DFT results

1. LiTiV$_{2}$O$_{6}$ [P1, #1]: DFT-HSE06 calculated band gap 2.17 eV
2. Sr$_{3}$HgF$_{8}$ [Pm$\bar{3}$m, #221]: DFT-PBEsol average electron effective mass 0.65 m_0
3. CsAgCmSe$_{3}$ [Cmcm, #63]: r2SCAN+rVV10 avg. Bader charge (Cs) 0.80 e, avg. Bader charge (Ag) 0.22 e, average QTAIM charge on Cm 1.74 e, avg. Bader charge (Se) -0.92 e
4. orthorhombic Ti$_{3}$B$_{4}$(001) grown on delafossite PtCoO$_{2}$(01$\bar{1}$2): r2SCAN+rVV10 work of interfacial separation 3.43 J/m2, minimum interfacial distance 1.90 angstrom, ΔΦ (Ti$_{3}$B$_{4}$ relative to PtCoO$_{2}$) -1.28 eV
5. IrV$_{3}$Te$_{8}$ [C2/m, #12]: r2SCAN+rVV10 volume per atom 26.0 Å³/atom
6. Y3Mg3Rh2Ag [P-62m]: DFT-r2SCAN Y 4d contribution to N(E$_{F}$) in states per eV per Y atom 1.01, Rh 4d contribution to N(E$_{F}$) in states per eV per Rh atom 0.32, Ag 4d contribution to N(E$_{F}$) in states per eV per Ag atom 0.045
7. La$_{12}$Zn$_{5}$In [Immm, #71]: DFT-r2SCAN formation energy -0.24 eV/atom
8. Hf$_{4}$CoGe [I422, #97]: DFT-r2SCAN density of states at the Fermi energy including spin-orbit interaction 0.70 per eV per atom